With r2SCAN, we obtain for LaFeAl3 in Pm-3m a field gradient Vzz (La) of -0.96 ×10²¹ V/m², a field gradient's asymmetry (La) of 0.00, a quadrupole coupling size (La) of 4.78 MHz, a highest NQR line (La) of 1.02 MHz, a field gradient Vzz (Fe) of 0.38 ×10²¹ V/m² and a field gradient's asymmetry (Fe) of 0.00. Calculations on BaAu2InSe4 in No. 23 with r2SCAN+rVV10 yield a colour CIELAB (L*) of 60, a colour CIELAB (a*) of -5, a colour CIELAB (b*) of -3 and a colour CIELAB (C*) of 6. Calculations on interstitial H (H_i) in Cu2HgSiS4 in No. 31 (Δμ at the growth limit of lowest defect ΔHf) with r2SCAN with HSE06 band edges yield a formation energy with Fermi level in mid gap of 1.56 eV. With PET-OMat-S (machine-learned potential), we obtain for ZnNi5 in No. 191 a formation energy of 0.15 eV per atom. With r2SCAN+U, we obtain for V3O5F in No. 2 a calculated least direct gap of 0.49 eV. Calculations on Sc2MnPtC in No. 123 with r2SCAN yield a nearest neighbours (Mn–C) of 1.92 Å, a nearest neighbours (Sc–C) of 2.24 Å and a nearest neighbours (Sc–Pt) of 2.95 Å. With r2SCAN+U, we obtain for ZrVO4 in No. 109 a gap slope with pressure of -7.9 meV/GPa, a calculated gap slope with log volume of 1.70 eV, a calculated least direct gap slope with log volume of 1.46 eV, a log moment slope with log volume of 0.41 and a hydrostatic bulk modulus of 214 GPa. Calculations on MgCd2Se3 in Imm2 with r2SCAN+rVV10 yield an electron mass (along a) of 0.15 m_e, an electron mass (along b) of 0.16 m_e and an electron mass (along c) of 0.16 m_e. Calculations on Hf2ZrSeTe5 in No. 156 with r2SCAN+D3(BJ) yield a volume of 29.9 Å³ per atom. With r2SCAN, we obtain for Nb3Cu3C in No. 227 an interband ε2 (0.5 eV) of 109, an interband ε2 (0.75 eV) of 62, an interband ε2 (1 eV) of 43, an interband ε2 (1.25 eV) of 33, an interband ε2 (1.5 eV) of 27 and an interband ε2 (2 eV) of 22. With PBEsol, we obtain for Al2SiTe in No. 122 (remark: doubtful) a static dielectric constant of 13.6. Calculations on CsCl-type CsAu in No. 221 with r2SCAN+D4 yield a formation energy of -0.32 eV per atom. Calculations on TiTa8Nb2 in No. 12 with r2SCAN yield a field gradient Vzz (Ti) of 0.17 ×10²¹ V/m², a field gradient's asymmetry (Ti) of 0.72, a quadrupole coupling size (Ti) of 0.991 MHz, a highest NQR line (Ti) of 0.201 MHz, a field gradient Vzz (Nb) of -2.32 ×10²¹ V/m² and a field gradient's asymmetry (Nb) of 0.41. Calculations on the Cu(001)/Na2O(110) interface with r2SCAN+rVV10 with HSE06 band edges yield an electron barrier of 0.84 eV. With r2SCAN+U, we obtain for Ca4CoO6 in R-3c a mean Bader basin volume (Ca) of 11.5 Å³, a mean Bader basin volume (Co) of 6.7 Å³ and a mean Bader basin volume (O) of 13.3 Å³. With r2SCAN, we obtain for the 189Os Mössbauer spectrum of double perovskite Ca2ScOsO6 an isomer shift against a source of ¹⁸⁹Ir (Os) of -0.13 mm/s. With r2SCAN, we obtain for tetragonal Sr2MgMoO6 (absolute temperature 300 K) a frequency below which heat is carried (50%) of 108 cm-1 and a frequency below which heat is carried (90%) of 373 cm-1. Calculations on Sr4Hf3ZrO12 in No. 2 with r2SCAN yield a lattice constant a of 5.775 Å, a lattice constant b of 5.808 Å and a lattice constant c of 8.176 Å. With r2SCAN, we obtain for Gd2FeCo2 in Immm an absorption of a small sphere in water (400 to 700 nm) of 15 μm²/μm³ and an absorption of a small sphere in water (700 to 1350 nm) of 5.4 μm²/μm³. Calculations on PdAu in No. 51 with EAM (force field) yield a lowest optical phonon at the zone centre (negative if imaginary) of 58.59 cm⁻¹. Calculations on MnCo4Si3 in No. 123 with r2SCAN yield a formation energy of -0.46 eV per atom. Calculations on CsCe(CN2)2 in No. 15 with r2SCAN (remark: the magnetic order is undecided) yield a net magnetic moment of 0.00 μB per atom. With HSE06, we obtain for BaSr2AlO4F(112) surface in No. 140 (terminated by half a plane of Al2F2, with O beneath, from the bulk band edges) a surface ionization energy of 5.66 eV. With r2SCAN, we obtain for a dilute Zn solute in theta-TaN in P-6m2 (remark: it replaces Ta) a heat of solution at saturation of 2.74 eV and a change of volume of -0.6 Å³ per solute atom. With vdW-DF-C09, we obtain for Pd4Pt4In in No. 139 (remark: doubtful: it includes the strain energy of another functional's geometry) a formation energy of -0.21 eV per atom. With r2SCAN+rVV10, we obtain for a-AlHfSiOx (Al:Hf:Si = 76:12:12) (remark: a learned potential made the glass) a mean Born charge (Al) of 2.83 e, a mean Born charge (Hf) of 4.49 e, a mean Born charge (O) of -1.90 e and a mean Born charge (Si) of 3.27 e. Calculations on BaBr2(100)/FeSi(100) with r2SCAN+rVV10 yield a work of separation of 0.71 J/m², a shortest distance across of 2.44 Å and an interface dipole of 0.17 eV. Calculations on Hf2Mn3Al in No. 194 (j: 0.6, double counting: fixed, bands: pbesol, kelvin: 600) with PBEsol+DMFT at 600 K with J = 0.6 eV and a fixed double counting, paramagnetic yield a paramagnet's gap by DMFT of 0.0 eV, a mass enhancement by DMFT of 1.70, an electronic heat capacity coefficient γ by DMFT, per formula unit of 22.5 mJ/(mol K²), a paramagnet's largest lasting local moment along one axis by DMFT of 0.72 μB and a largest instantaneous local moment along one axis by DMFT of 2.12 μB. With r2SCAN, we obtain for CdIn in No. 109 a ratio of the second-greatest to the greatest of the three principal plasma energies of 1, a share of sunlight that a flat surface absorbs of 16 %, a transmittance of daylight through a film 10 nm thick of 14 %, a plasmonic quality −ε1/ε2 at 633 nm of 1.54, a reflectance at 633 nm of 85 % and a contrast of the reflectance between polarisations at 633 nm of 4 points. Calculations on Li2CaAu3 in No. 194 with r2SCAN yield a bulk modulus of 57 GPa. Calculations on Cu2TiS3 in C2/m with r2SCAN+SOC (remark: The undoped crystal's own electrons and holes change the coefficient by 10 μV/K or more up to 10¹⁹ per cm³ at 600 K and up to 10²⁰ at 900 K, and the second set's often at heavier doping and lower temperature too. Those values hang on the gap, and on giving electrons and holes the same relaxation time. r2SCAN usually makes a gap too narrow) yield a undoped Seebeck coefficient (best conducting, 600 K) of -58 μV/K and a undoped Seebeck coefficient (second, 300 K) of 188 μV/K. Calculations on Ti2Ni2Pd2InAl in P-4m2 with r2SCAN yield a resistivity times mean free path along worst axis of 11.8 ×10⁻¹⁶ Ω m².